Calculated properties

## Sr2OPo (P4/nmm, tetragonal)
PET-MAD-S 1.6 (machine-learned potential) results
unit cell volume: 222.7 Å³
number of formula units Z: 2

## NaAgZnS2 (P3m1)
BEEF-vdW results
cell volume (5 atoms): 105.6 Å³

## Ga3Zn2Ag2 (C2/m, monoclinic)
r²SCAN results
unit cell volume: 233.8 Å³
number of formula units Z: 2

## SnInY2 (Amm2, orthorhombic)
r²SCAN results
cell volume: 223.1 Å³
number of formula units Z: 2

## Mn2O(PO4) (C2/c)
r²SCAN+U+rVV10 results
volume of the conventional unit cell (32 atoms): 365.8 Å³

## SnSi2 (Pm, monoclinic)
GFN1-xTB (tight binding) results
unit cell volume: 295.4 Å³
number of atoms in the cell: 12
volume per atom: 24.62 Å³

## LiGe2As3 (Cmc2_1, orthorhombic)
r²SCAN results
volume of the unit cell: 556.1 Å³
number of formula units Z: 4

## AlScP (I4/mmm, tetragonal)
r²SCAN+rVV10 results
unit-cell volume: 248.0 Å³
number of atoms in the cell: 12